Calculated properties

## C10H20MgO12 (space group #2), at 1.5 GPa
optB88-vdW results
mean electron effective mass: 1.99 m_e

## AlMnCrW (space group #216)
DFT (r2SCAN) results
electrons per atom (filled shells, Al 3p): 2.5
band centre from the Fermi level (filled shells, Al 3p): -3.77 eV

## Al2Pt2Pd (space group #127)
DFT (r2SCAN) results
states at the Fermi level: 0.33 per eV per atom

## Al5Rh4Co (space group #123)
DFT (r2SCAN) results
permittivity at 633 nm (ε1): 0.02
permittivity at 633 nm (ε2): 15

## Co3FeMn4 (space group #71), partner: Zn(0001), face: (0 0 1)
a learned potential, on a structure that it relaxed and DFT didn't results
work of adhesion to Zn(0001) by a learned potential, on a structure that it relaxed and DFT didn't: 2.99 J/m²
wetting ratio with Zn(0001) by a learned potential, on a structure that it relaxed and DFT didn't: 2.481

## Mn7F16 (space group #148)
hybrid DFT (HSE06) results
calculated band gap: 1.89 eV

## Pd12Rh2Co (space group #12)
r2SCAN+rVV10 results
remark: doubtful: it includes the strain energy of another functional's geometry
energy of mixing from RhPd4 and CoPd4 in the R-3m structure: -17.24 meV/atom

## LiSrSb (space group Pnma)
GW (G0W0 from r2SCAN) results
calculated least direct gap: 1.62 eV
quasiparticle weight at valence top: 0.77
quasiparticle weight at conduction bottom: 0.78
calculated band gap with spin-orbit coupling: 1.47 eV
calculated least direct gap with spin-orbit coupling: 1.47 eV

## LiGe3SbTe5 (space group #160), temperature: 600, bands: hse06, carriers: holes, doping: 19
phonons at Γ and the response to a field (r2SCAN+rVV10) results
static permittivity, as AMSET was given it: 191.9
polar phonon's effective energy: 21 meV

## Mo2WHfTe8 (space group #5)
r2SCAN+rVV10 results
volume: 26.8 Å³/atom

## C28H32MnN10O8 (space group #2)
r2SCAN+rVV10 results
mean Bader basin volume (Mn): 10.3 Å³
mean Bader basin volume (C): 10.1 Å³
mean Bader basin volume (O): 16.5 Å³
mean Bader basin volume (N): 11.1 Å³
mean Bader basin volume (H): 5.6 Å³

## α-VSr2O4
r2SCAN+U results
elastic constant (C11): 235 GPa
elastic constant (C12): 61.4 GPa
elastic constant (C13): 79.7 GPa
elastic constant (C33): 251 GPa
elastic constant (C44): 61.0 GPa
elastic constant (C66): 81.9 GPa

## BiIrBa2N (space group #123)
r2SCAN+rVV10 results
interband ε2 (3 eV): 11
interband ε2 (5 eV): 6.4

## Ag2Te3S (space group #9)
r2SCAN+rVV10 results
calculated band gap: 0.06 eV

## B2AsP (space group P-4m2)
r2SCAN + spin-orbit coupling results
valence split off energy: 0.14 eV
valence spin splitting: 0.00 meV
conduction spin splitting: 0.00 meV

## SrGaO(BO3) (space group Pccn)
DFT (r2SCAN) results
quadrupole coupling size (Ga): 9.94 MHz
highest NQR line (Ga): 5.59 MHz
field gradient Vzz (B): 2.55 ×10²¹ V/m²
field gradient's asymmetry (B): 0.29
quadrupole coupling size (B): 2.50 MHz
highest NQR line (B): 1.27 MHz